Simulation summary

crystal, system, theory, remark, formation energy of the defect with charge 0 [eV], formation energy of the defect with charge -1 [eV]
amorphous Al2O3, "Be on Al's site, mean over sites, Fermi level at the valence band's top, against hcp Be and fcc Al", DFT (r2SCAN), the same calculation in HSE06 failed its lab check; a learned potential made the glass, 3.23, 3.50